Simulation summary

CuAu$_{2}$BiIn [P3m1] by SevenNet-0 (machine-learned potential) => unit cell volume (5 atoms) 108.8 Å³
iron diantimonide (FeSb$_{2}$) [Pnnm] by MACE-MPA-0 (machine-learned potential) => unit cell volume 121.1 Å³, number of formula units Z 2
Sn2SSe3 [C2] by DFT (PBE) (remark: doubtful: it relaxed to a cell whose proportions differ from the given one's by over 8%) => unit cell volume (24 atoms) 805.9 Å³, volume per atom 33.58 Å³
MnGa$_{4}$ [Im$\bar{3}$m] by DFT (r2SCAN) => unit cell volume (10 atoms) 172.7 Å³, volume per atom 17.27 Å³
RbSrSnNbO$_{6}$ [F$\bar{4}$3m] by DFT (r2SCAN) => unit cell volume 532.8 Å³, number of atoms in the cell 40
Ba$_{4}$Pd$_{2}$CuAuP$_{4}$ [Imm2] by r2SCAN+SOC => unit cell volume (24 atoms) 586.8 Å³
Na4AuSb2 [R-3m] by DFT (r2SCAN) => unit cell volume (hexagonal axes) 653.1 Å³, number of atoms in the cell 21
MgMnN$_{2}$ [Fd$\bar{3}$m] by DFT (PBE) => unit cell volume (64 atoms) 587.5 Å³, volume per atom 9.180 Å³
TaVTe8 [P422] by DFT (PBE) => unit cell volume (10 atoms) 296.2 Å³, volume per atom 29.62 Å³
Ga$_{4}$SnS$_{4}$ [I$\bar{4}$] by r2SCAN+rVV10 => unit cell volume (Z = 2) 421.7 Å³
B3 aluminum phosphide by PBEsol+D3(BJ) => unit cell volume (8 atoms) 160.4 Å³
Ti$_{4}$N$_{5}$ [C2/m] by DFT (r2SCAN) => unit cell volume (Z = 2) 185.9 Å³
AgCrSe2 [R3m] by DFT (PBE) => unit cell volume (hexagonal axes, 12 atoms) 257.4 Å³
In$_{3}$Al$_{2}$Sb$_{5}$ [Imm2] by DFT (r2SCAN) => unit cell volume 654.6 Å³, number of atoms in the cell 20, volume per atom 32.73 Å³
ZnGa$_{2}$S$_{2}$Se$_{2}$ [Cmm2] by SevenNet-0+D3(BJ) (machine-learned potential) => unit cell volume (14 atoms) 309.6 Å³
vanadium disilicide (VSi$_{2}$) [I4/mmm] by DFT (PBE) => unit cell volume (6 atoms) 77.02 Å³